LaRh<sub>3</sub>Al<sub>2</sub> in P6/mmm | DFT-PBEsol | minimum optical phonon frequency ω<sub>min</sub> at the Γ point (imaginary modes negative): 15.92 cm⁻¹
MgZrAu2Si2 in P-6m2 | r2SCAN-L (remark: doubtful: it includes the strain energy of another functional's geometry) | ΔH<sub>f</sub>: -0.4 eV atom⁻¹
bixbyite indium oxide, hafnium–hydrogen complex (Hf<sub>In</sub>–H<sub>i</sub>) | PBE0 | pairing energy (Hf<sub>In</sub>[1+] + H<sub>i</sub>[1+] ⇌ (Hf<sub>In</sub>-H<sub>i</sub>)[2+], > 0 is attractive): -0.33 eV
ThSi2-type plutonium disilicide | DFT-r2SCAN | net magnetization: 0.0 μ_B/atom
Y2OS2 in P21/c, Y vacancy, site 4e at 0.08 0.14 0.32, in the growth that favours it most | r2SCAN with HSE06 band edges (remark: further charges may be stable) | energy of defect formation with the Fermi level at the gap centre: 1.79 eV
TaNiPt in Ama2 | DFT-r2SCAN | elastic stiffness C44: 89.8 GPa | elastic stiffness C55: 93.3 GPa | elastic stiffness C66: 30.7 GPa
Sr3Sc4O9 in R3 | DFT-r2SCAN | maximum e<sub>31</sub>,f of a clamped film: 0.72 C/m2 | max. energy harvesting FoM: 1.8 GPa
Li2PdF6 in P42/mnm | DFT-r2SCAN | V<sub>zz</sub>(Li): 0.033 ×10²¹ V/m² | η of the EFG at Li: 0.32 | absolute value of eQV_zz/h at the lithium nucleus: 0.032 MHz | highest zero-field quadrupole resonance frequency of the Li nuclei: 0.016 MHz
CrIrF<sub>6</sub> in R-3, for T = 300 K | r2SCAN+U | frequency at 50% cumulative lattice thermal conductivity for 100 nm grains: 82 cm⁻¹ | frequency at 90% cumulative lattice thermal conductivity for 100 nm grains: 200 cm⁻¹
antiferroelectric lead zirconate | DFT-r2SCAN | modulus of elasticity in shear: 69 GPa | Young modulus: 176 GPa
melt-quenched amorphous La<sub>0.2</sub>Al<sub>0.2</sub>O<sub>0.6</sub>, carbon interstitial, mean across sites | DFT-HSE06 (remark: this method failed its lab check; a learned potential made the glass) | trap level E<sub>t</sub> − E<sub>v</sub> (4+/3+): 3.32 eV | trap depth E<sub>c</sub> − E<sub>t</sub> (4+/3+): 1.95 eV | trap level E<sub>t</sub> − E<sub>v</sub> (3+/2+): 1.83 eV | trap depth E<sub>c</sub> − E<sub>t</sub> (3+/2+): 3.44 eV | trap level E<sub>t</sub> − E<sub>v</sub> (2+/1+): 3.58 eV | trap depth E<sub>c</sub> − E<sub>t</sub> (2+/1+): 1.69 eV
ordered Mg<sub>0.5</sub>Hg<sub>0.5</sub>Se in R-3m | r2SCAN+D3(BJ) | static ε<sub>r</sub>: 9